We ran r²SCAN on the (100) surface of LaIrSi (P213) (ending in Ir over La) and found that its tensile surface stress averaged over directions is 0.8 N/m.
We ran r2SCAN+rVV10 on the (001) surface of Rb2AgNbS4 (Fddd) (ending in Rb over 2 S) and found that its tensile surface stress averaged over directions is 0.1 N/m.
We ran r²SCAN on the MoW3 (111) surface (Fm-3m, cubic) (terminated by a half-occupied layer of Mo over W) and found that its tensile surface stress averaged over directions is 2.0 N/m.
We ran r²SCAN on the (0001) surface of Ti6N (P-31m) (ending in 3 Ti over N) and found that its tensile surface stress averaged over directions is 1.3 N/m.